an OsAc6O12(21-31) slab (space group #148) was studied in DFT-r2SCAN, where its surface energy equals 0.67 J/m^2.
Within DFT-PBEsol, ZnV3 (space group #223) (cell parameters taken from V3Au) is found to have a lowest zone-center optical phonon frequency (negative if imaginary) of 117.8 cm^-1.
Within DFT-r2SCAN, MnTbSi (space group #129) is found to have a manganese electric field gradient (Vzz) of 0.13 ×10²¹ V/m², a η of the EFG at Mn of 0.00, an abs(CQ) for Mn of 1.04 MHz, a max. NQR freq. (Mn) of 0.311 MHz, a silicon electric field gradient (Vzz) of 0.56 ×10²¹ V/m² and a η of the EFG at Si of 0.00.
N on S's site in CuMg2InS4 (space group I-42m) was studied in r2SCAN with HSE06 band edges (remark: further charges may be stable), where its emission linewidth at 300 K for electron capture by the 0 charge state equals 0.31 eV.
Within a dielectric-dependent hybrid + SOC, CaHf0.25Sn0.75O3/PbSnO3 on NdScO3(001) (remark: this method failed a lab check: barrier for electrons) is found to have a conduction band step from CaHf0.25Sn0.75O3 to PbSnO3 of -1.145 eV.
CuZr2As (space group #11) was studied in Meep, on r2SCAN, where its wire-grid extinction ratio (ER) at λ = 365 nm equals 32.7 dB and its wire-grid polarizer transmittance at 365 nm equals 64 %.
Within r2SCAN+rVV10, SrY4Te6 (space group Cmcm) is found to have a distance between the nearest yttrium and tellurium atoms of 3.00 Å and a distance between the nearest strontium and tellurium atoms of 3.26 Å.
Within DFT-r2SCAN, CsClO4 (space group Pnma) is found to have a net magnetic moment μ of 0.00 μB per atom.
Within r2SCAN+rVV10 with HSE06 band edges, a V_Mo center in ordered W0.875Mo0.125Se2 (space group #187) (in the growth limit that most favours this defect) is found to have a ΔEf(q = +2) with the Fermi energy at the VBM of 4.17 eV, a ΔEf(q = +1) with the Fermi energy at the VBM of 3.49 eV, a ΔEf(q = 0) with the Fermi energy at the VBM of 3.45 eV, a ΔEf(q = -1) with the Fermi energy at the VBM of 3.94 eV, a ΔEf(q = -2) with the Fermi energy at the VBM of 4.95 eV and a ΔEf(q = -3) with the Fermi energy at the VBM of 6.46 eV.
Ni8MgY3 (space group #160) was studied in DFT-r2SCAN, where its average net Bader charge per Y atom equals 1.50 e, its average net Bader charge per Mg atom equals 1.52 e and its average net Bader charge per Ni atom equals -0.75 e.
Ta3CrSe8 (space group #187) was studied in r2SCAN+rVV10, where its average net Bader charge per Cr atom equals 1.16 e, its average net Bader charge per Ta atom equals 1.63 e and its average net Bader charge per Se atom equals -0.76 e.
Within Boltzmann equation in r2SCAN+U, with P's mass set to 74.9, antipovite (Cu5O10P2) (temperature: 300, mass of: P, mass: 74.9) (remark: without scattering by spins) is found to have a r2SCAN+U Boltzmann-transport lattice thermal conductivity κ_lat at 300 K, averaged over x, y and z, with the mass of one element artificially changed of 1.72 W/m-K, a κL along the highest-κL direction with one element's mass modified (BTE, r²SCAN+U, 300 K) of 2.31 W/m-K, a lowest directional κL at 300 K (r2SCAN+U, phonon BTE, one element's mass altered) of 1.05 W/m-K, a lattice thermal conductivity anisotropy ratio κ_max/κ_min at 300 K (BTE, r2SCAN+U, one element's mass changed) of 2.19, an average isotopically pure lattice thermal conductivity at 300 K (BTE, r2SCAN+U, atomic mass of one element modified) of 1.73 W/m-K and a lattice thermal conductivity along the a axis at 300 K from the Boltzmann transport equation using r²SCAN+U, with the mass of one element altered of 1.92 W/m-K.